Calculated properties

silver vanadium phosphorus oxide [No. 12]; DFT-r2SCAN; unit-cell volume (40 atoms) 488.0 Å³
cesium rubidium potassium germanide (CsRbK2Ge9) [No. 107]; r2SCANh; unit-cell volume (26 atoms) 856.2 Å³
tin magnesium oxide (SnMgO2) [No. 8]; SevenNet-0+D3(BJ) (machine-learned potential); unit-cell volume 408.9 Å³; number of formula units Z 6
Ti2GeN [No. 194]; DFT-PBEsol; unit-cell volume (Z = 2) 99.84 Å³
Hf3Ge3N8 [R-3m]; DFT-r2SCAN; unit-cell volume (hexagonal axes, 42 atoms) 489.9 Å³
L11-ordered AuCu; DFT-PBEsol; unit-cell volume (hexagonal axes, Z = 3) 86.72 Å³; volume per atom 14.45 Å³
strontium tin selenide (SrSn2Se5) [No. 12]; DFT-r2SCAN; unit-cell volume 4638 Å³; number of formula units Z 20
D022 tantalum trialuminide; DFT-r2SCAN; unit-cell volume (8 atoms) 125.1 Å³
cubic perovskite SrFeO3 [Pm-3m]; DFT-PBEsol; unit-cell volume (Z = 1) 54.20 Å³; volume per atom 10.84 Å³
intermetallic Sc5Au3 [No. 123]; DFT-HSE06; unit-cell volume 170.4 Å³; number of formula units Z 1
HfNbSi2C4 [No. 156]; DFT-r2SCAN; unit-cell volume 101.4 Å³; number of atoms in the cell 8
calcium cadmium copper oxide (CaCdCu4O6) [No. 25]; SevenNet-0 (machine-learned potential); unit-cell volume 151.6 Å³; number of atoms in the cell 12
BeMgCd2Te3Se [No. 8]; r2SCAN-L; unit-cell volume 473.9 Å³; number of formula units Z 2
hafnon (hafnium silicate); PW91; unit-cell volume (24 atoms) 264.7 Å³
rock-salt HgS [Fm-3m]; DFT-PBEsol; unit-cell volume (Z = 4) 163.4 Å³
cesium palladium iodide (Cs8PdI6) [No. 225]; r2SCAN+rVV10; unit-cell volume 3583 Å³; number of atoms in the cell 60
Li2ZnAl2O5 [Cc]; DFT-PBEsol; unit-cell volume (Z = 4) 417.6 Å³
naphthalene [No. 14]; r2SCAN+D3(BJ); unit-cell volume 329.8 Å³; number of formula units Z 2
sodium chromium niobium oxide (Na5Cr2Nb3O10) [No. 156]; DFT-r2SCAN; unit-cell volume 212.0 Å³; number of formula units Z 1
niobium vanadium carbide (NbVC) [No. 156]; DFT-r2SCAN; unit-cell volume 37.50 Å³; number of atoms in the cell 3; volume per atom 12.50 Å³
silver silicide (AgSi) [No. 71]; DFT-HSE06; unit-cell volume 144.1 Å³; number of formula units Z 4; volume per atom 18.01 Å³
scandium cobalt nickel boride (Sc2Co5NiB4) [No. 65]; DFT-HSE06; unit-cell volume 238.9 Å³; number of atoms in the cell 24; volume per atom 9.956 Å³
intermetallic RbKBa6 [No. 187]; DFT-r2SCAN; unit-cell volume 567.3 Å³; number of formula units Z 1
Zr6Ge5 [Ibam]; DFT-r2SCAN; unit-cell volume 850.5 Å³; number of formula units Z 4
cadmium zinc lead oxide (CdZnPbO4) [No. 10]; DFT-r2SCAN; unit-cell volume (14 atoms) 180.0 Å³
uranium gold germanide (UAuGe) [No. 194]; DFT-r2SCAN; unit-cell volume (Z = 4) 265.9 Å³
gallium antimonide [No. 166]; DFT-PBEsol; unit-cell volume (hexagonal axes) 345.2 Å³; number of atoms in the cell 12
scandium indium nitride (Sc3In2N5) [No. 12]; DFT-r2SCAN; unit-cell volume (20 atoms) 237.6 Å³; volume per atom 11.88 Å³
barium zinc phosphide (BaZn2P2) [No. 164]; DFT (LDA); unit-cell volume (Z = 1) 103.9 Å³
strontium lanthanum copper oxide (SrLa2Cu2O6) [No. 139]; DFT-r2SCAN; unit-cell volume 293.5 Å³; number of atoms in the cell 22
molybdenum gallium silicide (MoGaSi) [No. 43]; DFT-r2SCAN; unit-cell volume 342.2 Å³; number of atoms in the cell 24
tantalum vanadium carbide (TaVC2) [No. 123]; DFT-r2SCAN; unit-cell volume (Z = 1) 40.70 Å³; volume per atom 10.18 Å³